DFT results

compound & space group & theory & cell volume (16 atoms) [Å³] \\
\hline
Ni₅Ge₃ & P6̄2m & r2SCAN & 196.3 \\